Calculated properties

Calculations on Fe2 Ni1 O12 P3 [R-3c, No. 167] with r2SCAN+U yield a square root of the c-axis mean-square displacement (MSD) of O at 298 K of 0.103 Å and a root mean square atomic displacement (O, ⊥ c, 298 K) of 0.105 Å.
Calculations on F8 H2 Pb1 Pt1 [C2/m, No. 12] with r2SCAN+rVV10 yield an electron effective mass along the c axis of 1.1 m₀, an effective electron mass in the b direction of 1.5 m₀ and an electron effective mass m* parallel to the reciprocal axis a* of 12 m₀.
With HSE, we obtain for Ag1 N1 Se1 Zr1 [Pmn2_1, No. 31] a calculated band gap of 1.84 eV.
With r²SCAN, we obtain for Ag1 Ir1 La3 [P-1, No. 2] an unscreened plasma frequency of 2.40 eV, a root mean square (RMS) electron velocity on the Fermi surface of 2.73 ×10⁵ m/s, a ρλ of 25.0 ×10⁻¹⁶ Ω m², a lowest Drude plasma frequency of 2.25 eV, a maximum plasma energy ħω_p of 2.57 eV and a ρ × λ (best axis) of 22.4 ×10⁻¹⁶ Ω m².
Calculations on franklinite (zinc ferrite) with r2SCAN+U yield a calculated density of 5.31 g/cm3 and an E_hull (compound itself excluded from the hull) of 0 meV/atom. In experiments on it, the density is 5.21 g/cm³ (franklinite).
Calculations on Br6 Ca1 K1 U1 [P-31c, No. 163] with r2SCAN+U yield an energy separation to the next valence band of the same spin of 0.00 eV and an energy offset to the valence-band maximum of the other spin channel of 2.47 eV.
With HSE, we obtain for Cd1 Sc2 Se4 [P-42m, No. 111] (with the lattice vectors of CdGa2Se4) a calculated band gap of 2.45 eV.
With r²SCAN, we obtain for Cd1 Cs1 Mg3 P3 [Pmm2, No. 25] (with the lattice vectors of CsMg3CdAs3) a Debye temperature derived from elastic moduli of 244.4 K.